Computed values

With LDA, we obtain for CaAgAs (P-6m2) a unit cell volume (3 atoms) of 64.46 Å³.
Calculations on Y2TaNbO8 (C2, no. 5) with r²SCAN yield a unit cell volume of 295.1 Å³ and a number of formula units Z of 2.